crystal; space group; functional; result; lab value
Mn4FeGe; Cmmm; r²SCAN; "rigidity modulus 58.6 GPa; Young modulus 148 GPa; transverse contraction ratio 0.26; density 7.22 g/cc; bulk modulus (K) 104 GPa; universal anisotropic index 4.4"; -
alpha-nickel molybdate; -; r²SCAN+U; "rigidity modulus 51.6 GPa; Young modulus 138 GPa; transverse contraction ratio 0.33; density 4.92 g/cc; bulk modulus (K) 136 GPa; universal anisotropic index 0.39"; -
Ta4C2AsP; P-6m2; r²SCAN; "rigidity modulus 146 GPa; Young modulus 364 GPa; transverse contraction ratio 0.25; density 12.8 g/cc; bulk modulus (K) 240 GPa; universal anisotropic index 0.33"; -
ZrTi3; P63/mmc; r²SCAN; "rigidity modulus 46 GPa; Young modulus 120 GPa"; -
MnCo3Ge2; P-3m1; r²SCAN; "rigidity modulus 87 GPa; Young modulus 228 GPa"; -
K2AgI3; Pnma; r²SCAN+rVV10; "rigidity modulus 7.1 GPa; Young modulus 18.7 GPa; transverse contraction ratio 0.31; density 4.14 g/cc; bulk modulus (K) 16.1 GPa; universal anisotropic index 0.35"; -
Ca2IrIn8; P4/mmm; r²SCAN; "rigidity modulus 32.6 GPa; Young modulus 82.1 GPa; transverse contraction ratio 0.26; density 7.44 g/cc; bulk modulus (K) 56.7 GPa; universal anisotropic index 0.09"; -
Sr6Bi3O2; I4/mmm; r²SCAN+rVV10; "rigidity modulus 18.4 GPa; Young modulus 48.1 GPa; transverse contraction ratio 0.31; density 5.83 g/cc; bulk modulus (K) 41.7 GPa; universal anisotropic index 1.7"; -
La3SbSe3; R3c; r²SCAN; "rigidity modulus 32 GPa; Young modulus 82 GPa"; -
MgBeSe2; Cm; r²SCAN; "rigidity modulus 29.3 GPa; Young modulus 75.9 GPa; transverse contraction ratio 0.30; density 3.71 g/cc; bulk modulus (K) 61.7 GPa; universal anisotropic index 0.68"; -
Zr2Ni4GaAl; P-3m1; r²SCAN; "rigidity modulus 67.0 GPa; Young modulus 177 GPa; transverse contraction ratio 0.32; density 7.40 g/cc; bulk modulus (K) 163 GPa; universal anisotropic index 0.07"; -
Dy5NiPb3; P63/mcm; r²SCAN; "rigidity modulus 36.3 GPa; Young modulus 91.7 GPa; transverse contraction ratio 0.26; density 10.3 g/cc; bulk modulus (K) 62.9 GPa; universal anisotropic index 0.14"; -
Ba3Sn4Ge2; C2/m; r²SCAN; "rigidity modulus 24.2 GPa; Young modulus 60.5 GPa; transverse contraction ratio 0.25; density 5.72 g/cc; bulk modulus (K) 39.6 GPa; universal anisotropic index 1.6"; -
LaAuS2; Pc; r²SCAN+rVV10; "rigidity modulus 10.4 GPa; Young modulus 28.5 GPa; transverse contraction ratio 0.37; density 5.98 g/cc; bulk modulus (K) 34.4 GPa; universal anisotropic index 2.0"; -
AuInTe2; I-42m; r²SCAN+rVV10; "rigidity modulus 8.9 GPa; Young modulus 24 GPa"; -
Cu3RuO6; R-3; r²SCAN; "rigidity modulus 71 GPa; Young modulus 186 GPa"; -
Ni2GaSi3; Pn-3m; r²SCAN; "rigidity modulus 73 GPa; Young modulus 190 GPa"; -
YRu2GeSi; I4mm; r²SCAN; "rigidity modulus 77.6 GPa; Young modulus 199 GPa; transverse contraction ratio 0.28; density 7.62 g/cc; bulk modulus (K) 152 GPa; universal anisotropic index 0.18"; -
Ag6AuBi; P-6m2; r²SCAN; "rigidity modulus 22.4 GPa; Young modulus 62.3 GPa; transverse contraction ratio 0.39; density 11.6 g/cc; bulk modulus (K) 92.9 GPa; universal anisotropic index 0.21"; -
SrMnBi2; I4/mmm; r²SCAN+rVV10; "rigidity modulus 27.3 GPa; Young modulus 66.3 GPa; transverse contraction ratio 0.22; density 7.78 g/cc; bulk modulus (K) 37.1 GPa; universal anisotropic index 0.45"; -
TlSb (thallium antimonide); P63mc; r²SCAN; "rigidity modulus 17 GPa; Young modulus 43 GPa"; -
BaRhAsF; P4/nmm; r²SCAN; "rigidity modulus 34.2 GPa; Young modulus 88.6 GPa; transverse contraction ratio 0.30; density 6.71 g/cc; bulk modulus (K) 71.9 GPa; universal anisotropic index 0.36"; -
Sr2CaPt; Cmcm; r²SCAN+rVV10; "rigidity modulus 13.3 GPa; Young modulus 33.7 GPa; transverse contraction ratio 0.27; density 4.85 g/cc; bulk modulus (K) 23.4 GPa; universal anisotropic index 0.37"; -
La3Fe2Si2N3; I4/mmm; r²SCAN; "rigidity modulus 68.8 GPa; Young modulus 176 GPa; transverse contraction ratio 0.28; density 6.42 g/cc; bulk modulus (K) 134 GPa; universal anisotropic index 0.42"; -
Sc2Mg2PtAuZn2; P-4m2; r²SCAN; "rigidity modulus 41.2 GPa; Young modulus 108 GPa; transverse contraction ratio 0.31; density 7.89 g/cc; bulk modulus (K) 97.4 GPa; universal anisotropic index 1.9"; -
rock-salt AgBr; Fm-3m; r²SCAN; "rigidity modulus 10.1 GPa; Young modulus 28.3 GPa; transverse contraction ratio 0.40; density 6.44 g/cc; bulk modulus (K) 45.5 GPa; universal anisotropic index 0.70"; shear modulus = 8.7 GPa (isotropic-solid value), Young's modulus = 25.3 GPa, Poisson's ratio = 0.401 (isotropic-solid value), density = 6.473 g/cm³ (bromyrite, 298 K), bulk modulus = 40.5 GPa
Ba2InOsO6; Fm-3m; r²SCAN; "rigidity modulus 86.7 GPa; Young modulus 220 GPa; transverse contraction ratio 0.27; density 8.03 g/cc; bulk modulus (K) 161 GPa; universal anisotropic index 0.02"; -
BaNi8As4; I4/m; r²SCAN; "rigidity modulus 54.0 GPa; Young modulus 142 GPa; transverse contraction ratio 0.32; density 7.83 g/cc; bulk modulus (K) 128 GPa; universal anisotropic index 0.25"; -
Y2Cu2O2TeS; P4mm; r²SCAN; "rigidity modulus 37.7 GPa; Young modulus 99.2 GPa; transverse contraction ratio 0.32; density 6.11 g/cc; bulk modulus (K) 88.6 GPa; universal anisotropic index 1.0"; -
Sr3Pd2Bi3; Cmcm; r²SCAN; "rigidity modulus 26 GPa; Young modulus 67 GPa"; -
Ca2TaMoO6; P21/m; r²SCAN+U; "rigidity modulus 86.8 GPa; Young modulus 223 GPa; transverse contraction ratio 0.28; density 6.14 g/cc; bulk modulus (K) 171 GPa; universal anisotropic index 0.33"; -
Ba2Al6O11; Pnnm; r²SCAN; "rigidity modulus 72.8 GPa; Young modulus 183 GPa; transverse contraction ratio 0.26; density 4.28 g/cc; bulk modulus (K) 126 GPa; universal anisotropic index 0.13"; -